Calculated properties

K2AgFeF6 (space group Fm-3m) was studied in r2SCAN+U, where its cell volume equals 630.8 Å³ and its number of atoms in the cell equals 40.
Within r2SCAN+rVV10, Cs₅SbO₄F₂ (space group Amm2) is found to have a cell volume (24 atoms) of 620.6 Å³.
W₂Ru₃Pt (space group P1) was studied in r²SCAN, where its unit cell volume (6 atoms) equals 87.79 Å³.
ZrCuAl₂ (space group R3̄m) was studied in r²SCAN, where its conventional cell volume (hexagonal axes) equals 576.4 Å³ and its number of atoms in the cell equals 36.
TaPt₃ (space group Pm3̄m) was studied in PBEsol, where its volume of the conventional unit cell (4 atoms) equals 61.69 Å³ and its volume per atom equals 15.42 Å³.
Within HSEsol, Ni3Sn-type Mg₃Cd is found to have a unit-cell volume of 170.6 Å³ and a number of formula units Z of 2.
Within HSE06, MnTl₁₂ (space group Im3̄) is found to have a volume of the conventional unit cell (26 atoms) of 767.3 Å³ and a volume per atom of 29.51 Å³.
Within PBEsol, Zn₂PCl (space group P6̄m2) is found to have a unit cell volume of 78.99 Å³, a number of formula units Z of 1 and a volume per atom of 19.75 Å³.